Mn<sub>5</sub>O<sub>8</sub> (space group C2/m) by r2SCAN+U, quasi-harmonic to first order → mean linear thermal expansivity α (r2SCAN+U, T = 300 K) 6.8 10⁻⁶/K, mean linear thermal expansion coefficient from 300 to 1000 K calculated with r2SCAN+U 8.3 10⁻⁶/K, mode-averaged Gruneisen parameter ⟨γ⟩ at T = 300 K calculated with r²SCAN+U 1.06, isochoric thermal pressure coefficient γ<sub>V</sub> at 300 K from r2SCAN with a Hubbard U correction 3.05 MPa/K, thermal expansion coefficient along the a axis at 300 K (r2SCAN+U) 7.5 10⁻⁶/K, α<sub>b</sub> at 300 K from r2SCAN+U 6.6 10⁻⁶/K